C18H8F16I2N4 [P-1] | r²SCAN+SOC | valence-band spin splitting 0.00 meV | spin-splitting parameter α of the valence band 0.00 eV Å | energy separation of the spin-split conduction bands 0.00 meV | coefficient α of the linear-in-k spin splitting in the conduction band 0.00 eV Å
NbV3Mo [C2/m] | DFT (r2SCAN) | 46 component of the elastic stiffness tensor in Voigt notation -21.0 GPa
glassy Al50N50, nitrogen vacancy defect (v_N), ⟨…⟩ over sites | hybrid DFT (HSE06) (remark: this method missed its lab check in oxides; a learned potential made the glass) | E_vert(+3→+2) referenced to the valence band maximum 2.46 eV | vertical trap depth below the conduction band edge for q = +3 → +2 1.10 eV | E_vert(+2→+1) referenced to the valence band maximum 2.33 eV | vertical trap depth below the conduction band edge for q = +2 → +1 1.18 eV | E_vert(0→+1) referenced to the valence band maximum 1.96 eV | vertical trap depth below the conduction band edge for q = 0 → +1 1.56 eV
Rb3MgBr5 [I4/mcm] | r²SCAN+rVV10 | effective mass of holes in the a–b plane 3.7 mₑ | mh* (∥ c) 2.9 mₑ